Computed values

We ran HSE06 with r2SCAN's spin-orbit shift on MoSeTe on WSeS and found that its calculated energy gap of WSeS is 1.90 eV and its calculated energy gap of MoSeTe is 1.59 eV.
When a film of tetragonal Hf₃Te₂ (001) on cubic BaF₂ (111) is calculated with r2SCAN+rVV10 with HSE06 band edges (remark: this method failed a lab check: a barrier's change between two metals on one substrate), the n-type barrier height is 3.99 eV and the p-type barrier height is 4.85 eV.